First-principles data

| Compound | Space group | Functional | Unit cell volume [Å³] | Number of formula units Z |
|---|---|---|---|---|
| Ni5PtB6 | Cm, no. 8 | DFT-PBEsol | 217.7 | 2 |